Computed values

Crystal & Space group & System & Functional & Result & measured \\
\hline
barium tin telluride BaSn$_{4}$Te$_{5}$ & I4/mmm, No. 139 & temperature: 300 & self-consistent phonons (a learned potential corrected by PBEsol, on DFT's structure as the potential relaxed it when warm) & vibrational free energy at 300 K by SCPH in a potential corrected to PBEsol -88.9 meV per atom; vibrational entropy at 300 K by SCPH in a potential corrected to PBEsol 533 J/(mol K); temperature from which it is stable by SCPH in a potential corrected to PBEsol 210 K & - \\
Pa-U-Co compound PaUCo$_{2}$ & P222$_{1}$, No. 17 & - & PBEsol, harmonic & ratio of the lowest phonon gap's upper edge to its lower (1 if there is no gap) by PBEsol 1.1; zero-point energy by PBEsol 25.4 meV per atom; vibrational entropy at 298 K by PBEsol 152.8 J/(mol K) & - \\
Y3LuNi4Sb4 & P-43m & - & DFT (PBEsol) & mean linear thermal expansion coefficient at 300 K 10.52 10⁻⁶/K; mean Grüneisen parameter at 300 K 1.671; heat capacity at constant pressure at 300 K 289.9 J/(mol K); entropy at 298.15 K 412.4 J/(mol K) & - \\
perovskite YScO$_{3}$ & - & - & r2SCAN, harmonic, at constant volume & harmonic heat capacity at 298 K by r2SCAN 98.0 J/(mol K) & - \\
nickel gallium silicide Ni$_{3}$Ga$_{3}$Si$_{4}$ & Im-3m, No. 229 & - & a learned potential, quasi-harmonic to first order, at constant pressure, on a structure that the potential relaxed and DFT didn't & heat capacity at constant pressure at 300 K by a learned potential 228 J/(mol K) & - \\
NaAg2YCl6 & R-3 & temperature: 300 & PET-OMAD, anharmonic (SCPH), at 300 K (on a structure that the potential relaxed and DFT didn't) & volume at 300 K by SCPH in a learned potential 26.17 Å³ per atom; vibrational entropy at 300 K by SCPH in a learned potential 424 J/(mol K) & - \\
L12 ScIn$_{3}$ & - & - & r2SCAN, harmonic, at constant volume & harmonic heat capacity at 298 K by r2SCAN 97.2 J/(mol K) & - \\
In$_{4}$Sb$_{3}$P & P-43m, No. 215 & - & DFT (PBEsol) & mean linear thermal expansion coefficient at 300 K 5.256 10⁻⁶/K; mean Grüneisen parameter at 300 K 0.602; heat capacity at constant pressure at 300 K 191.52 J/(mol K); entropy at 298.15 K 332.80 J/(mol K) & - \\
matlockite-type BaFI & P4/nmm & - & DFT (PBEsol) & lowest optical phonon at the zone centre (negative if imaginary) 65.50 cm⁻¹; mean linear thermal expansion coefficient at 300 K 25.10 10⁻⁶/K; mean Grüneisen parameter at 300 K 1.710; heat capacity at constant pressure at 300 K 74.88 J/(mol K); entropy at 298.15 K 127.44 J/(mol K) & - \\
hcp Tc & P6$_{3}$/mmc, No. 194 & - & PET-OMAD-S (machine-learned potential) & entropy at 298.15 K 32.48 J/(mol K) & - \\
fluorite-type PbF$_{2}$ & - & at 15 GPa & DFT (PBEsol) & lowest optical phonon at the zone centre (negative if imaginary) 187.6 cm⁻¹; mean linear thermal expansion coefficient at 300 K 6.840 10⁻⁶/K; mean Grüneisen parameter at 300 K 1.150; heat capacity at constant pressure at 300 K 68.85 J/(mol K); entropy at 298.15 K 94.20 J/(mol K) & PbF2 (beta, Fm-3m) at ambient pressure: standard entropy = 114.43 J/(mol K); PbF2 (cubic, Fm-3m) at ambient pressure: linear thermal expansion coefficient = 29 10⁻⁶/K (single crystal), heat capacity = 73.8 J/(mol K) (282 K); PbF2 (fluorite, Fm-3m) at ambient pressure: Grüneisen parameter = 2.08 (thermal expansion data) \\
Li-Sr-Bi compound LiSrBi & P4/nmm, No. 129 & element: Sr & r2SCAN, harmonic & ratio of the lowest phonon gap's upper edge to its lower (1 if there is no gap) by r2SCAN 2.12; zero-point energy by r2SCAN 28.2 meV per atom; vibrational entropy at 298 K by r2SCAN 119.1 J/(mol K); harmonic heat capacity at 298 K by r2SCAN 70.2 J/(mol K); mean frequency of Sr's vibrations by r2SCAN 94 cm⁻¹; root-mean-square displacement of Sr along one axis at 298 K by r2SCAN 0.118 Å & - \\
thorium bismuth antimonide Th$_{2}$BiSb & P4/mmm, No. 123 & - & r2SCAN, harmonic & ratio of the lowest phonon gap's upper edge to its lower (1 if there is no gap) by r2SCAN 1.11; zero-point energy by r2SCAN 17.2 meV per atom; vibrational entropy at 298 K by r2SCAN 192.4 J/(mol K) & - \\
Li2ZrBr4Cl2 & Cc & - & r2SCAN, harmonic & ratio of the lowest phonon gap's upper edge to its lower (1 if there is no gap) by r2SCAN 1.06; zero-point energy by r2SCAN 27.1 meV per atom; vibrational entropy at 298 K by r2SCAN 352.8 J/(mol K) & - \\
hcp Lu & - & - & DFT (PBEsol) & entropy at 298.15 K 50.00 J/(mol K) & standard entropy = 50.96 J/(mol K) (hcp, 298.15 K) \\
B1 CsF & - & - & PBEsol, quasi-harmonic to first order, at constant pressure, with the electrons' part, if any & heat capacity at constant pressure at 300 K by PBEsol 51.8 J/(mol K) & heat capacity = 51.98 J/(mol K) (298.15 K) \\